Simulation summary

Compound & Symmetry & Theory & Result \\
\hline
Ni$_3$RhAl$_4$ & P4/mmm & r2SCAN & u$_{rms}$,∥c(Ni, 298 K) 0.076 Å; 298 K rms displacement ⟨u_⊥c²⟩^(1/2) of nickel atoms 0.080 Å; u$_{rms}$,∥c(Rh, 298 K) 0.064 Å; 298 K rms displacement ⟨u_⊥c²⟩^(1/2) of rhodium atoms 0.055 Å; u$_{rms}$,∥c(Al, 298 K) 0.068 Å; 298 K rms displacement ⟨u_⊥c²⟩^(1/2) of aluminum atoms 0.070 Å \\
AgPdSe4 & P2/m & r2SCAN & unscreened intraband plasma energy 3.70 eV; minimum unscreened ħω_p over polarizations 2.06 eV; ħω of the lowest plasmon 18.50 eV; plasmonic quality factor −ε$_1$/ε$_2$ at 633 nm 0.01; solar absorptance of an opaque sample 44 % \\
KNa$_2$RhH$_6$ & P$\bar{3}$m1 & r2SCAN & zz component of the K electric-field-gradient tensor in its principal axis system -7.40 ×10²¹ V/m²; electric field gradient asymmetry η at the potassium nucleus 0.00; modulus of the potassium nuclear quadrupole coupling e²Qq/h 10.8 MHz; highest nuclear quadrupole resonance frequency of potassium 5.39 MHz; zz component of the Na electric-field-gradient tensor in its principal axis system 1.52 ×10²¹ V/m²; electric field gradient asymmetry η at the sodium nucleus 0.00 \\
Sr$_3$Sc$_2$Ag$_2$O$_5$Se$_2$ & I4/mmm & PBEsol & volume 16.6 Å³ per atom \\